Simulation summary

[G₀W₀@r2SCAN] BiNiO3 [P-1], start: r²SCAN: energy separation between spin-up and spin-down conduction band edges from one-shot GW on r2SCAN = 0.08 eV, valence band edge spin splitting (G0W0 on r2SCAN) = 0.09 eV